HSE06 predicts that monoclinic ordered TiV2Mo0.5W0.5Ge2 (No. 8) has a unit cell volume (24 atoms) of 355.0 Å³.
PBE predicts that φ-AgIn2 (I4/mcm) has a unit-cell volume of 280.9 Å³ and a number of atoms in the cell of 12.
r2SCAN+U predicts that Ho2CoPa4O14 (C2/m) has a unit cell volume of 527.1 Å³ and a number of formula units Z of 2.
PET-MAD-S 1.6 (machine-learned potential) predicts that hexagonal magnesium beryllium selenide MgBeSe2 (No. 186) has a unit cell volume of 172.8 Å³ and a number of formula units Z of 2.
PBEsol predicts that monoclinic strontium lanthanum nitride SrLaN4 (No. 5) has a volume of the unit cell (Z = 2) of 174.0 Å³.
PET-OMat-S (machine-learned potential) gives TaW (R-3m) a unit-cell volume (hexagonal axes) of 105.5 Å³, a number of formula units Z of 3 and a volume per atom of 17.59 Å³.
r2SCAN+D3(BJ) gives monoclinic rhodium niobium oxide RhNbO4 (No. 13) a unit-cell volume (12 atoms) of 131.1 Å³.
r2SCAN predicts that rhombohedral europium cadmium oxide EuCdO2 (No. 166) has a cell volume (hexagonal axes) of 178.3 Å³ and a number of atoms in the cell of 12.
r2SCAN gives rhombohedral Au-Sn-Bi compound AuSn2Bi (No. 166) a unit cell volume (hexagonal axes, Z = 3) of 321.9 Å³ and a volume per atom of 26.82 Å³.
r2SCAN predicts that NbMn3Ga2C2 (P3m1) has a volume of the conventional unit cell of 98.56 Å³ and a number of atoms in the cell of 8.
PET-OMat-S (machine-learned potential) gives RuBi2FeO6 (C2/m) a cell volume V (20 atoms) of 258.9 Å³ and a volume per atom of 12.95 Å³.
r2SCAN gives Y5Pd2Sb (I4/mcm) a volume of the unit cell of 823.4 Å³ and a number of formula units Z of 4.